Task: estimate the r²SCAN with spin–orbit coupling result for mobile holes (h⁺) in orthorhombic Ag2SnTe2Se in Cmc21 (remark: The undoped crystal's own electrons and holes change the coefficient by 10 μV/K or more up to 10¹⁹ per cm³ at 300 K, up to 10²⁰ at 600 K and up to 10²⁰ at 900 K, and the second set's often at heavier doping and lower temperature too. Those values, of which some even have their sign reversed, hang on the gap, and on giving electrons and holes the same relaxation time. r2SCAN usually makes a gap too narrow. HSE06 gives these bands a gap of 0.37 eV).
Answer: S at carrier concentration 1e+18 cm⁻³ and T = 600 K -89 μV K⁻¹, S at carrier concentration 1e+19 cm⁻³ and T = 600 K 22 μV K⁻¹, S at carrier concentration 1e+20 cm⁻³ and T = 600 K 228 μV K⁻¹ and S at carrier concentration 1e+21 cm⁻³ and T = 600 K 82 μV K⁻¹

Q: What does r²SCAN with spin–orbit coupling give for conduction electrons in tetragonal KH4F5 in I41/a?
A: The S at carrier concentration 1e+18 cm⁻³ and T = 600 K is -525 μV K⁻¹, the S at carrier concentration 1e+19 cm⁻³ and T = 600 K is -329 μV K⁻¹ and the S at carrier concentration 1e+20 cm⁻³ and T = 600 K is -148 μV K⁻¹.

Task: estimate the HSE06 with spin–orbit coupling result for holes in Sn(SO3)2 in P21/c.
Answer: S at carrier concentration 1e+18 cm⁻³ and T = 600 K 691 μV K⁻¹, S at carrier concentration 1e+19 cm⁻³ and T = 600 K 493 μV K⁻¹, S at carrier concentration 1e+20 cm⁻³ and T = 600 K 297 μV K⁻¹ and S at carrier concentration 1e+21 cm⁻³ and T = 600 K 116 μV K⁻¹

Q: What does HSE06 with spin–orbit coupling give for electrons in Nb3TeCl7 in P-3m1 (remark: The electrons are so heavy that they may hop rather than move in bands, which the calculation assumes)?
A: The S at carrier concentration 1e+18 cm⁻³ and T = 600 K is -782 μV K⁻¹, the S at carrier concentration 1e+19 cm⁻³ and T = 600 K is -584 μV K⁻¹, the S at carrier concentration 1e+20 cm⁻³ and T = 600 K is -385 μV K⁻¹ and the S at carrier concentration 1e+21 cm⁻³ and T = 600 K is -181 μV K⁻¹.

Task: estimate the r²SCAN with spin–orbit coupling result for conduction electrons in tetragonal BaSr2AsN in P4/mmm (remark: The undoped crystal's own electrons and holes change the coefficient by 10 μV/K or more up to 10¹⁸ per cm³ at 300 K, up to 10¹⁹ at 600 K and up to 10²⁰ at 900 K, and the second set's often at heavier doping and lower temperature too. Those values hang on the gap, and on giving electrons and holes the same relaxation time. r2SCAN usually makes a gap too narrow. HSE06 gives these bands a gap of 0.50 eV).
Answer: S at carrier concentration 1e+18 cm⁻³ and T = 600 K -62 μV K⁻¹, S at carrier concentration 1e+19 cm⁻³ and T = 600 K -124 μV K⁻¹ and S at carrier concentration 1e+20 cm⁻³ and T = 600 K -124 μV K⁻¹

Task: estimate the r²SCAN with spin–orbit coupling result for mobile holes (h⁺) in orthorhombic Sr2TaO3N in Cmcm.
Answer: S at carrier concentration 1e+18 cm⁻³ and T = 600 K 593 μV K⁻¹, S at carrier concentration 1e+19 cm⁻³ and T = 600 K 394 μV K⁻¹, S at carrier concentration 1e+20 cm⁻³ and T = 600 K 198 μV K⁻¹ and S at carrier concentration 1e+21 cm⁻³ and T = 600 K 42 μV K⁻¹

Task: estimate the r²SCAN with spin–orbit coupling result for conduction electrons in orthorhombic Ba5TeSe4 in Immm.
Answer: S at carrier concentration 1e+18 cm⁻³ and T = 600 K -585 μV K⁻¹, S at carrier concentration 1e+19 cm⁻³ and T = 600 K -388 μV K⁻¹, S at carrier concentration 1e+20 cm⁻³ and T = 600 K -199 μV K⁻¹ and S at carrier concentration 1e+21 cm⁻³ and T = 600 K -65 μV K⁻¹

Task: estimate the HSE06 with spin–orbit coupling result for holes in CuHg2AlS4 in I-4.
Answer: S at carrier concentration 1e+18 cm⁻³ and T = 600 K 717 μV K⁻¹, S at carrier concentration 1e+19 cm⁻³ and T = 600 K 519 μV K⁻¹, S at carrier concentration 1e+20 cm⁻³ and T = 600 K 324 μV K⁻¹ and S at carrier concentration 1e+21 cm⁻³ and T = 600 K 146 μV K⁻¹

Task: estimate the HSE06 with spin–orbit coupling result for conduction electrons in orthorhombic La3AlO6 in Cmc21.
Answer: S at carrier concentration 1e+18 cm⁻³ and T = 600 K -695 μV K⁻¹, S at carrier concentration 1e+19 cm⁻³ and T = 600 K -497 μV K⁻¹, S at carrier concentration 1e+20 cm⁻³ and T = 600 K -306 μV K⁻¹ and S at carrier concentration 1e+21 cm⁻³ and T = 600 K -136 μV K⁻¹

Q: What does HSE06 with spin–orbit coupling give for conduction electrons in monoclinic CaMg3Si4O12 in C2?
A: The S at carrier concentration 1e+18 cm⁻³ and T = 600 K is -484 μV K⁻¹, the S at carrier concentration 1e+19 cm⁻³ and T = 600 K is -289 μV K⁻¹ and the S at carrier concentration 1e+20 cm⁻³ and T = 600 K is -117 μV K⁻¹.

Q: What does r²SCAN with spin–orbit coupling give for electrons in InSbS3 in Pnma?
A: The S at carrier concentration 1e+18 cm⁻³ and T = 600 K is -543 μV K⁻¹, the S at carrier concentration 1e+19 cm⁻³ and T = 600 K is -346 μV K⁻¹, the S at carrier concentration 1e+20 cm⁻³ and T = 600 K is -160 μV K⁻¹ and the S at carrier concentration 1e+21 cm⁻³ and T = 600 K is -50 μV K⁻¹.

Q: What does r²SCAN with spin–orbit coupling give for holes in TlScMo2O8 in P-3m1?
A: The S at carrier concentration 1e+18 cm⁻³ and T = 600 K is 754 μV K⁻¹, the S at carrier concentration 1e+19 cm⁻³ and T = 600 K is 555 μV K⁻¹, the S at carrier concentration 1e+20 cm⁻³ and T = 600 K is 359 μV K⁻¹ and the S at carrier concentration 1e+21 cm⁻³ and T = 600 K is 172 μV K⁻¹.

Q: What does r²SCAN with spin–orbit coupling give for mobile holes (h⁺) in orthorhombic MgOs3B4 in Cmcm (remark: The undoped crystal's own electrons and holes change the coefficient by 10 μV/K or more up to 10²¹ per cm³ at 300 K, up to 10²¹ at 600 K and up to 10²¹ at 900 K, and the second set's often at heavier doping and lower temperature too. Those values, of which some even have their sign reversed, hang on the overlap, and on giving electrons and holes the same relaxation time. r2SCAN can close a real gap. HSE06 gives these bands no gap)?
A: The S at carrier concentration 1e+18 cm⁻³ and T = 600 K is 0 μV K⁻¹ and the S at carrier concentration 1e+19 cm⁻³ and T = 600 K is 0 μV K⁻¹.

Q: What does HSE06 with spin–orbit coupling give for conduction electrons in orthorhombic K2CuTaSe4 in Fddd?
A: The S at carrier concentration 1e+18 cm⁻³ and T = 600 K is -727 μV K⁻¹, the S at carrier concentration 1e+19 cm⁻³ and T = 600 K is -528 μV K⁻¹, the S at carrier concentration 1e+20 cm⁻³ and T = 600 K is -330 μV K⁻¹ and the S at carrier concentration 1e+21 cm⁻³ and T = 600 K is -134 μV K⁻¹.

Task: estimate the r²SCAN with spin–orbit coupling result for conduction electrons in rhombohedral Cu3NbTe3S in R3m (remark: The undoped crystal's own electrons and holes change the coefficient by 10 μV/K or more up to 10¹⁸ per cm³ at 900 K, and the second set's often at heavier doping and lower temperature too. Those values hang on the gap, and on giving electrons and holes the same relaxation time. r2SCAN usually makes a gap too narrow. HSE06 gives these bands a gap of 1.39 eV).
Answer: S at carrier concentration 1e+18 cm⁻³ and T = 600 K -689 μV K⁻¹, S at carrier concentration 1e+19 cm⁻³ and T = 600 K -491 μV K⁻¹, S at carrier concentration 1e+20 cm⁻³ and T = 600 K -295 μV K⁻¹ and S at carrier concentration 1e+21 cm⁻³ and T = 600 K -114 μV K⁻¹

Q: What does r²SCAN with spin–orbit coupling give for holes in Ca2SnO4 in Cmce?
A: The S at carrier concentration 1e+18 cm⁻³ and T = 600 K is 859 μV K⁻¹, the S at carrier concentration 1e+19 cm⁻³ and T = 600 K is 660 μV K⁻¹, the S at carrier concentration 1e+20 cm⁻³ and T = 600 K is 462 μV K⁻¹ and the S at carrier concentration 1e+21 cm⁻³ and T = 600 K is 266 μV K⁻¹.

Task: estimate the r²SCAN with spin–orbit coupling result for mobile holes (h⁺) in monoclinic LuNbO4 in P2/c.
Answer: S at carrier concentration 1e+18 cm⁻³ and T = 600 K 754 μV K⁻¹, S at carrier concentration 1e+19 cm⁻³ and T = 600 K 556 μV K⁻¹, S at carrier concentration 1e+20 cm⁻³ and T = 600 K 361 μV K⁻¹ and S at carrier concentration 1e+21 cm⁻³ and T = 600 K 190 μV K⁻¹

Task: estimate the r²SCAN with spin–orbit coupling result for conduction electrons in tetragonal CuAuAl2Te4 in I-4.
Answer: S at carrier concentration 1e+18 cm⁻³ and T = 600 K -328 μV K⁻¹, S at carrier concentration 1e+19 cm⁻³ and T = 600 K -165 μV K⁻¹ and S at carrier concentration 1e+20 cm⁻³ and T = 600 K -135 μV K⁻¹

Task: estimate the HSE06 with spin–orbit coupling result for mobile holes (h⁺) in orthorhombic GeAs2 in Pbam.
Answer: S at carrier concentration 1e+18 cm⁻³ and T = 600 K 617 μV K⁻¹, S at carrier concentration 1e+19 cm⁻³ and T = 600 K 420 μV K⁻¹, S at carrier concentration 1e+20 cm⁻³ and T = 600 K 228 μV K⁻¹ and S at carrier concentration 1e+21 cm⁻³ and T = 600 K 55 μV K⁻¹

Task: estimate the r²SCAN with spin–orbit coupling result for conduction electrons in half-Heusler MgCuSb (remark: The undoped crystal's own electrons and holes change the coefficient by 10 μV/K or more up to 10²¹ per cm³ at 300 K, up to 10²¹ at 600 K and up to 10²¹ at 900 K, and the second set's often at heavier doping and lower temperature too. Those values hang on the overlap, and on giving electrons and holes the same relaxation time. r2SCAN can close a real gap. HSE06 gives these bands no gap).
Answer: S at carrier concentration 1e+18 cm⁻³ and T = 600 K 0 μV K⁻¹, S at carrier concentration 1e+19 cm⁻³ and T = 600 K -1 μV K⁻¹, S at carrier concentration 1e+20 cm⁻³ and T = 600 K -3 μV K⁻¹ and S at carrier concentration 1e+21 cm⁻³ and T = 600 K -21 μV K⁻¹

Task: estimate the HSE06 with spin–orbit coupling result for conduction electrons in monoclinic K2LiBO3 in C2.
Answer: S at carrier concentration 1e+18 cm⁻³ and T = 600 K -503 μV K⁻¹, S at carrier concentration 1e+19 cm⁻³ and T = 600 K -307 μV K⁻¹ and S at carrier concentration 1e+20 cm⁻³ and T = 600 K -131 μV K⁻¹

Q: What does r²SCAN with spin–orbit coupling give for conduction electrons in spinel ZnRh2O4?
A: The S at carrier concentration 1e+18 cm⁻³ and T = 600 K is -667 μV K⁻¹, the S at carrier concentration 1e+19 cm⁻³ and T = 600 K is -469 μV K⁻¹, the S at carrier concentration 1e+20 cm⁻³ and T = 600 K is -275 μV K⁻¹ and the S at carrier concentration 1e+21 cm⁻³ and T = 600 K is -109 μV K⁻¹.

Q: What does r²SCAN with spin–orbit coupling give for conduction electrons in orthorhombic CdZnS2 in Pna21?
A: The S at carrier concentration 1e+18 cm⁻³ and T = 600 K is -367 μV K⁻¹, the S at carrier concentration 1e+19 cm⁻³ and T = 600 K is -181 μV K⁻¹ and the S at carrier concentration 1e+20 cm⁻³ and T = 600 K is -57 μV K⁻¹.

Q: What does HSE06 with spin–orbit coupling give for mobile holes (h⁺) in orthorhombic BaP10 in Cmc21?
A: The S at carrier concentration 1e+18 cm⁻³ and T = 600 K is 670 μV K⁻¹, the S at carrier concentration 1e+19 cm⁻³ and T = 600 K is 472 μV K⁻¹, the S at carrier concentration 1e+20 cm⁻³ and T = 600 K is 278 μV K⁻¹ and the S at carrier concentration 1e+21 cm⁻³ and T = 600 K is 105 μV K⁻¹.

Task: estimate the HSE06 with spin–orbit coupling result for holes in Sr2Ti3O8 in C2/m.
Answer: S at carrier concentration 1e+18 cm⁻³ and T = 600 K 782 μV K⁻¹, S at carrier concentration 1e+19 cm⁻³ and T = 600 K 584 μV K⁻¹, S at carrier concentration 1e+20 cm⁻³ and T = 600 K 386 μV K⁻¹ and S at carrier concentration 1e+21 cm⁻³ and T = 600 K 198 μV K⁻¹

Task: estimate the r²SCAN with spin–orbit coupling result for mobile holes (h⁺) in rhombohedral RbTlO2 in R-3m (remark: The undoped crystal's own electrons and holes change the coefficient by 10 μV/K or more up to 10¹⁸ per cm³ at 900 K, and the second set's often at heavier doping and lower temperature too. Those values hang on the gap, and on giving electrons and holes the same relaxation time. r2SCAN usually makes a gap too narrow. HSE06 gives these bands a gap of 2.02 eV).
Answer: S at carrier concentration 1e+18 cm⁻³ and T = 600 K 866 μV K⁻¹, S at carrier concentration 1e+19 cm⁻³ and T = 600 K 668 μV K⁻¹, S at carrier concentration 1e+20 cm⁻³ and T = 600 K 470 μV K⁻¹ and S at carrier concentration 1e+21 cm⁻³ and T = 600 K 276 μV K⁻¹

Q: What does r²SCAN with spin–orbit coupling give for conduction electrons in monoclinic CaZnAs in C2/m (remark: The undoped crystal's own electrons and holes change the coefficient by 10 μV/K or more up to 10¹⁸ per cm³ at 600 K and up to 10¹⁹ at 900 K, and the second set's often at heavier doping and lower temperature too. Those values hang on the gap, and on giving electrons and holes the same relaxation time. r2SCAN usually makes a gap too narrow. HSE06 gives these bands a gap of 0.77 eV)?
A: The S at carrier concentration 1e+18 cm⁻³ and T = 600 K is -527 μV K⁻¹, the S at carrier concentration 1e+19 cm⁻³ and T = 600 K is -355 μV K⁻¹, the S at carrier concentration 1e+20 cm⁻³ and T = 600 K is -194 μV K⁻¹ and the S at carrier concentration 1e+21 cm⁻³ and T = 600 K is -119 μV K⁻¹.

Q: What does HSE06 with spin–orbit coupling give for conduction electrons in monoclinic BaAs2 in Pc?
A: The S at carrier concentration 1e+18 cm⁻³ and T = 600 K is -545 μV K⁻¹, the S at carrier concentration 1e+19 cm⁻³ and T = 600 K is -351 μV K⁻¹, the S at carrier concentration 1e+20 cm⁻³ and T = 600 K is -171 μV K⁻¹ and the S at carrier concentration 1e+21 cm⁻³ and T = 600 K is -86 μV K⁻¹.

Q: What does r²SCAN with spin–orbit coupling give for conduction electrons in monoclinic CuAlTe2 in Pm (remark: The undoped crystal's own electrons and holes change the coefficient by 10 μV/K or more up to 10¹⁸ per cm³ at 900 K, and the second set's often at heavier doping and lower temperature too. Those values hang on the gap, and on giving electrons and holes the same relaxation time. r2SCAN usually makes a gap too narrow. HSE06 gives these bands a gap of 1.30 eV)?
A: The S at carrier concentration 1e+18 cm⁻³ and T = 600 K is -568 μV K⁻¹, the S at carrier concentration 1e+19 cm⁻³ and T = 600 K is -372 μV K⁻¹, the S at carrier concentration 1e+20 cm⁻³ and T = 600 K is -189 μV K⁻¹ and the S at carrier concentration 1e+21 cm⁻³ and T = 600 K is -74 μV K⁻¹.

Task: estimate the r²SCAN with spin–orbit coupling result for mobile holes (h⁺) in tetragonal BaCuSF in P4/nmm.
Answer: S at carrier concentration 1e+18 cm⁻³ and T = 600 K 710 μV K⁻¹, S at carrier concentration 1e+19 cm⁻³ and T = 600 K 511 μV K⁻¹, S at carrier concentration 1e+20 cm⁻³ and T = 600 K 313 μV K⁻¹ and S at carrier concentration 1e+21 cm⁻³ and T = 600 K 120 μV K⁻¹

Q: What does r²SCAN with spin–orbit coupling give for mobile holes (h⁺) in triclinic Ba2Se3S in P1 (remark: The undoped crystal's own electrons and holes change the coefficient by 10 μV/K or more up to 10¹⁹ per cm³ at 900 K, and the second set's often at heavier doping and lower temperature too. Those values, of which some even have their sign reversed, hang on the gap, and on giving electrons and holes the same relaxation time. r2SCAN usually makes a gap too narrow. HSE06 gives these bands a gap of 1.67 eV)?
A: The S at carrier concentration 1e+18 cm⁻³ and T = 600 K is 666 μV K⁻¹, the S at carrier concentration 1e+19 cm⁻³ and T = 600 K is 468 μV K⁻¹, the S at carrier concentration 1e+20 cm⁻³ and T = 600 K is 272 μV K⁻¹ and the S at carrier concentration 1e+21 cm⁻³ and T = 600 K is 102 μV K⁻¹.

Q: What does HSE06 with spin–orbit coupling give for holes in Li2SnS3 in C2/c?
A: The S at carrier concentration 1e+18 cm⁻³ and T = 600 K is 754 μV K⁻¹, the S at carrier concentration 1e+19 cm⁻³ and T = 600 K is 556 μV K⁻¹, the S at carrier concentration 1e+20 cm⁻³ and T = 600 K is 359 μV K⁻¹ and the S at carrier concentration 1e+21 cm⁻³ and T = 600 K is 171 μV K⁻¹.